Calculated properties

At the rev-vdW-DF2 level, Pb2Si3C3Sn2 (No. 160) shows a unit cell volume (hexagonal axes) of 547.9 Å³, a number of formula units Z of 3 and a volume per atom of 18.26 Å³.
According to PET-OMAD-S (machine-learned potential), AgInSb (No. 160) has a unit cell volume (hexagonal axes, Z = 3) of 206.6 Å³.